First-principles data

Compound; Space group; Theory; Result
LaZrP2; R-3m; r2SCAN meta-GGA; "unit cell volume (hexagonal axes) 269.3 Å³; number of atoms in the cell 12"
tetragonal Li2TlGaS4; #82; r2SCAN meta-GGA; "unit cell volume 349.1 Å³; number of formula units Z 2"
tetragonal TlCuBe2Te4; #121; r2SCAN meta-GGA; unit cell volume (Z = 2) 429.3 Å³
monoclinic Ti2TaV3C4; #5; HSE06 hybrid DFT; "unit cell volume 226.1 Å³; number of formula units Z 2"